Ru2O3 (C2/c) | GFN1-xTB (tight binding) | unit-cell volume (20 atoms) 221.8 Å³
BaLu2S2I4 (C2/m) | PBE | unit-cell volume 694.1 Å³ | number of formula units Z 2
CrBiO₃ (No. 46) | r2SCAN+U | unit-cell volume 239.0 Å³ | number of atoms in the cell 20
C₄O₂Se₄ (No. 14) | PET-OMAD-S+D3(BJ) (machine-learned potential) (remark: doubtful: it relaxed to a cell whose proportions differ from the given one's by over 8%) | unit-cell volume (20 atoms) 344.8 Å³